Simulation summary

tetragonal Ag3Ba2Se2Te2 (space group I4/mmm) | PET-MAD-S 1.6 (machine-learned potential) | lowest optical phonon at the zone centre (negative if imaginary): -63.35 cm⁻¹
ZnCl2 (space group P42/nmc), electrons | HSE06+SOC | Seebeck coefficient at 300 K (doping 1e+18 per cm³): -368 μV/K | Seebeck coefficient at 300 K (doping 1e+19 per cm³): -182 μV/K | Seebeck coefficient at 300 K (doping 1e+20 per cm³): -53 μV/K
monoclinic Pt5Rh (space group C2/m), +2.4% uniaxial deformation along [100] | PBEsol | density of states within about 0.2 eV of the Fermi level: 1.846 states/eV per atom | energy relative to the unstrained cell: 5.369 meV/atom | uniaxial stress, positive in tension: 4.780 GPa
rock-salt YSb (space group Fm-3m) | r2SCAN+D3 | energy of formation: -1.41 eV/atom; vs experiment: formation enthalpy = -53 kcal/mol (NaCl type)
Rh3PdGa2 (space group Pmc21) | r2SCAN | electrons per atom (filled shells, Ga 4p): 2.0 | band centre from the Fermi level (filled shells, Ga 4p): -3.90 eV
bixbyite O3Y2, Cl_{i} migration, -1 charge state | RPA+ on HSE06's orbitals (remark: this method missed its lab check) | migration barrier (in all three dimensions): 2.03 eV
rhombohedral Al3In2N3P2 (space group R3m), keeping the Ga2Al3N3P2 lattice | PET-OMAD-S (machine-learned potential) (remark: without LO-TO splitting) | top optical phonon: 788 cm-1
tetragonal AtBa2ClH2 (space group P4mm) | optB88-vdW | volume: 28.1 Å³/atom
tetragonal As4Be2GeSn (space group I-4), point defect Fe_{Sn} | r2SCAN with HSE06 band edges (remark: further charges may be stable) | unpaired electrons (charge -1): 5 | unpaired electrons (charge -2): 4
monoclinic GeIn4 (space group C2/m) | HSE06 | computed band gap: 0.00 eV
Y3Pd2PtSn3 (space group P-62m) | r2SCAN | permittivity at 633 nm (ε1): 0.17 | permittivity at 633 nm (ε2): 18
monoclinic Ca5MnP4 (space group Cm) | r2SCAN shifted to the HSE06 gap | computed onset above band gap: 0.01 eV | onset of direct absorption at 10 per μm: 2.43 eV | direct absorption at 589 nm: 3.2 per μm | efficiency of an ideal solar cell 0.5 μm thick by direct absorption: 22.1 %
SrMgPdSi2 (space group I-4m2), neutral Pd-on-Si antisite, 25-atom cell | r2SCAN | mean outward shift of the defect site's first shell of neighbours: 0.071 Å | largest shift of a host atom: 0.199 Å
rhombohedral B4C (space group R-3m), at 300 K | r2SCAN | cubic forces at classical thermal displacements percent of harmonic: 12 | four phonon percent of heat carrying phonons scattering: 1 | tunnelling percent of conductivity: 0.00
Na2PbInF8 (space group Pmmm) | r2SCAN | energy of formation: -2.68 eV/atom
orthorhombic Al2BaSr (space group Cmcm) | r2SCAN+rVV10 (remark: elastically unstable) | density: 2.93 g/cm³